First-principles data

CaPbV$_2$O$_8$ (C2, monoclinic) by r²SCAN+U => unit cell volume 319.2 Å³, number of formula units Z 2